Compound & Space group & Case & Functional & Remark & Result \\
\hline
Cs2Mn(SeO4)2·6H2O Tutton's salt & - & - & r2SCAN+U & - & hydrostatic pressure coefficient of the energy gap -98.3 meV/GPa; calculated band gap volume deformation potential 2.25 eV; calculated dE_g^dir/d ln V 2.10 eV; fractional change in magnetic moment per fractional change in volume 0.00; bulk modulus 22.9 GPa \\
GeBi2Se2Te2 & R-3m, #166 & - & SevenNet-l3i5 (machine-learned potential) & doubtful: it relaxed to a cell whose proportions differ from the given one's by over 8% & atomic volume 30 Å³/atom \\
GaPOS3 & P1 & - & r2SCAN shifted to the HSE06 gap & - & direct-transition absorption onset at α = 1 × 10⁴ cm⁻¹ 4.32 eV; calculated onset energy in excess of the band gap E_g 0.18 eV; direct-transition absorption onset at α = 10 × 10⁴ cm⁻¹ 4.44 eV; direct optical absorption coefficient α at λ = 589 nm 0.00 per μm; η_max of an ideal 0.5 μm thick solar cell (direct transitions only) 0.0 % \\
InGa3Al2As6 & C2, #5 & (100) facet, 18.2 Å thick & r2SCAN & - & surface EA 4.1 eV \\
Lu on amorphous SiO2 & - & - & r2SCAN with HSE06 band edges & a learned potential made the glass; doubtful & p-type barrier height 5.94 eV \\
CoPO4 & C2221 & - & r2SCAN+U & - & electron mass parallel to the b-axis 8.4 m_e; electron effective mass along [100] 9.3 m_e; electron effective mass along [001] 30 m_e \\
BaTa4O6 & P4/mmm, #123 & - & r2SCAN & - & Fermi-level DOS including spin-orbit effects 0.16 per eV per atom \\
film of cubic BaZrO3(110) on tetragonal CuInSe2(110) & - & - & r2SCAN+rVV10 & - & separation work 1.02 J/m^2; d_min (film–substrate) 2.06 Å; interface dipole -0.885 eV \\
LaYSn2Sb2O12 & P31m, #157 & (0001) in-plane biaxial strain of +2.25%, no out-of-plane cell relaxation & r2SCAN & doubtful & harmonic mean of the directional hole effective masses 3.436 m_e \\
FeGa2F9 & P-3m1, #164 & - & r2SCAN+U & - & G-modulus 58.7 GPa; Young modulus 152 GPa; transverse contraction ratio 0.29; mass density 3.71 g cm⁻³; bulk modulus 123 GPa; universal anisotropic index 2.5 \\
Hf3Co2In3 & P-62m & - & r2SCAN & - & bulk elastic modulus 123 GPa \\
film of rhombohedral PdCoO2(01-12) on cubic LuMg(100) & - & - & r2SCAN+rVV10 & - & separation work 3.93 J/m^2; d_min (film–substrate) 1.99 Å; CPD 1.79 eV \\
SrCuAu4In2 & R-3m & - & r2SCAN & - & average Sr Bader charge 1.46 e; average Cu Bader charge 0.33 e; average Au Bader charge -0.78 e; average In Bader charge 0.67 e \\
PdTeI & P4_2/mmc, #131 & point defect S_{Te}, 1 of 8 replaced & HISS & doubtful: the cells may differ in a second way, such as a distortion that only some of them made, so their differences needn't come from the stated change & density of states within about 0.4 eV of the Fermi energy 0.102 states/eV per atom \\
RbNiPaS3 & Cmcm, #63 & - & r2SCAN shifted to the HSE06 gap & - & refractive index in the long-wavelength limit 2.78; ion-clamped dielectric constant 7.73; index of refraction at 589 nm 3.47; birefringence in the long-wavelength limit 0.801; optical anisotropy Δn (589 nm) 1.456; direct-transition absorption onset at α = 1 × 10⁴ cm⁻¹ 1.58 eV \\
Sr2YF8 & P-1, #2 & - & r2SCAN & - & elastic modulus c11 131 GPa; elastic modulus c12 50.0 GPa; elastic modulus c13 57.7 GPa; elastic modulus c22 120 GPa; elastic modulus c23 44.8 GPa; elastic modulus c33 63.2 GPa \\
SrCa2LaRh & P4/mmm, #123 & fixed SrCa2LaNi cell & MS-B86bl & - & density of states within about 0.2 eV of the Fermi energy 0.838 states/eV per atom \\
Rb2CdGeTe4 & I-42m & on the lattice of Cs2CdGeTe4 & CAM-B3LYP & - & calculated VBM–CBM gap 4.2 eV \\
CaFeAs2O6 & R3, #146 & - & LDA & - & maximum spin magnetic moment on a single atom 3.826 μ_B \\
Ca2Pd9Bi & P4/mmm & - & r2SCAN & - & Fermi-level DOS including spin-orbit effects 0.64 per eV per atom \\
zinc chromite & Fd-3m, #227 & temperature: 600 K & r2SCAN+U & - & median mean free path Λ of thermal energy carriers 92 nm; median heat-carrier speed 3.7 km/s; median lifetime of heat-carrying phonons 21 ps \\
Ba2Mg15Ag2 & R-3m, #166 & - & r2SCAN & - & zz component of the Ag electric-field-gradient tensor in its principal axis system 1.89 ×10²¹ V/m²; Ag quadrupolar asymmetry parameter η_Q 0.00 \\
CoPt & P4/nmm, #129 & - & r2SCAN & - & free-carrier plasma energy without interband screening 7.04 eV; lowest bare plasma energy over all polarisations 5.36 eV; energy of the lowest plasmon mode 22.40 eV; plasmonic quality factor −ε_1/ε_2 at 633 nm 0.70; solar absorptance at zero transmittance 27 %; visible transmittance T_vis at a film thickness of 10 nm 19 % \\
MgIn & R-3m, #166 & - & r2SCAN & - & width of the hyperbolic frequency range 0.00 eV; average interband ε₂ between 800 and 2500 nm 38 \\